Calculated properties

Crystal	Space group	Functional	Result
germanium disulfide	P42/mnm, No. 136	DFT-r2SCAN	unit cell volume (6 atoms) 121.0 Å³
Al2In4N3Sb3	P3m1, No. 156	PET-OMat-S (machine-learned potential)	unit cell volume (12 atoms) 253.4 Å³
La6CuNi3	Amm2	DFT-r2SCAN	conventional cell volume 525.1 Å³; number of atoms in the cell 20
AgCu3O4	P2, No. 3	DFT-PBEsol	conventional cell volume (16 atoms) 184.6 Å³; volume per atom 11.54 Å³